DFT results

When SrNbNO₂ [P4/mmm] is calculated with DFT-HSE06, the cell volume (Z = 1) is 65.23 Å³. We ran DFT-r2SCAN on VCrC₂ [R3̄m] and found that its cell volume (hexagonal axes) is 106.7 Å³ and its number of formula units Z is 3.